Computed values

SnLa2Si in #38 / r2SCAN / C44 37.2 GPa / C55 42.9 GPa / C66 53.7 GPa
Ti3In5 in Pmmm / r2SCAN / C11 143 GPa / C12 62.1 GPa / C13 56.5 GPa / C22 139 GPa / C23 54.0 GPa / C33 137 GPa
AlInBa3Ge2 in #44 / r2SCAN / C44 20.2 GPa / C55 13.4 GPa / C66 30.2 GPa
PaCs2F7 in #15 / r2SCAN / C11 54.8 GPa / C12 25.0 GPa / C13 26.8 GPa / C22 59.2 GPa / C23 20.7 GPa / C33 55.7 GPa